tetragonal ZrCaO2Se (space group P4/mmm)
functional: SCAN
volume of the conventional unit cell: 92.02 Å³
number of formula units Z: 1
volume per atom: 18.40 Å³

γ-CuTi
functional: GGA-PBEsol
volume of the conventional unit cell (4 atoms): 55.31 Å³
volume per atom: 13.83 Å³

monoclinic VRhCa2O6 (space group P21/c)
functional: r2SCAN+U
volume of the conventional unit cell: 217.8 Å³
number of formula units Z: 2

rhombohedral Si3PO4N3 (space group R3m)
functional: r²SCAN
volume of the conventional unit cell (hexagonal axes, Z = 3): 312.8 Å³